{"formula": "LiNb3O8", "sg": "P21/c", "xc": "DFT-r2SCAN", "single-axis rms displacement u_rms (Li, 0 K) [Å]": 0.099, "single-axis rms displacement u_rms (Nb, 0 K) [Å]": 0.034, "single-axis rms displacement u_rms (O, 0 K) [Å]": 0.056}
{"formula": "Ba₅B₄TeO₁₄", "sg": "P4/mnc", "xc": "DFT-r2SCAN", "formation enthalpy [eV per atom]": -2.75}
{"formula": "RuLa₂N₃", "sg": "Immm", "xc": "DFT-r2SCAN", "stiffness matrix element C11 [GPa]": 200, "stiffness matrix element C12 [GPa]": 91.8, "stiffness matrix element C13 [GPa]": 98.5, "stiffness matrix element C22 [GPa]": 388, "stiffness matrix element C23 [GPa]": 99.7, "stiffness matrix element C33 [GPa]": 313}
{"formula": "chalcopyrite GaAlAs2", "sg": "I-42d", "xc": "HSE06 + spin-orbit coupling", "undoped thermopower S at 900 K with relaxation time inversely proportional to the DOS [μV/K]": -97}
{"formula": "IrLaF₆", "sg": "Fm3̄m", "xc": "DFT-r2SCAN", "La 5d orbital occupancy per atom": 0.9, "La 5d-band center vs. VBM (occupied states) [eV]": -5.55, "La 4f orbital occupancy per atom": 0.2, "La 4f-band center vs. VBM (occupied states) [eV]": -4.78, "Ir 5d orbital occupancy per atom": 6.9, "Ir 5d-band center vs. VBM (occupied states) [eV]": -1.72}
{"formula": "alpha-nitrogen", "sg": "Pa3̄", "case": "pressurized to 1 GPa", "xc": "vdW-DF3-opt1", "atomic volume [A^3/atom]": 17.2}
{"formula": "BaFe₃P₃O₁₂", "sg": "Imma", "case": "(010) surface, terminated by a half-occupied layer of O over a half-occupied layer of BaPO₂, a half-occupied layer of O and FeO₂, from the bulk band edges", "xc": "r²SCAN+U", "CBM depth below vacuum [eV]": 5.14}
{"formula": "WMo₃N₄", "sg": "P6̄m2", "case": "-0.8% strain applied along the [112̄0] axis", "xc": "MGGAC", "density of electronic states g(E) within roughly 0.2 eV on either side of the Fermi level [states/eV per atom]": 0.505}
{"formula": "K2Na2STe", "sg": "P4mm", "xc": "PET-OMat-S (machine-learned potential)", "atomic volume [A^3/atom]": 31.1}
{"formula": "C₁₀H₁₈FNO₃", "sg": "P2₁", "xc": "r²SCAN+rVV10", "energy separation between the two highest valence bands [eV]": 0.00}
{"formula": "AlIn₃As₄", "sg": "R3̄m", "xc": "MS-B86bl", "remark": "doubtful: it includes the strain energy of another functional's geometry", "formation enthalpy [eV per atom]": -0.08}
{"formula": "82.1SnO₂–15.4HfO₂–2.6In₂O₃ glass (mol%)", "xc": "r²SCAN+rVV10", "remark": "a learned potential made the glass", "high-frequency dielectric constant ε_∞": 4.30, "static permittivity ε_s": 14.8}